First-principles data

ZrGe$_{2}$O$_{6}$ (P-31m, no. 162) by DFT-r2SCAN => vibrational entropy (50 K) 4.5 J/(mol K), vibrational entropy (100 K) 23.4 J/(mol K), vibrational entropy (200 K) 79.2 J/(mol K), vibrational entropy (298 K) 135.0 J/(mol K), vibrational entropy (600 K) 264.6 J/(mol K), vibrational entropy (1000 K) 372.6 J/(mol K)
Sr2GdRuO6 (P21/c) by DFT-r2SCAN => vibrational entropy (50 K) 19 J/(mol K), vibrational entropy (100 K) 67 J/(mol K), vibrational entropy (200 K) 162 J/(mol K), vibrational entropy (298 K) 237 J/(mol K), vibrational entropy (600 K) 393 J/(mol K), vibrational entropy (1000 K) 516 J/(mol K)